Simulation summary

* RuNb₂B₂ (space group P4/mbm): r2SCAN total spin moment per formula unit 0.00 μB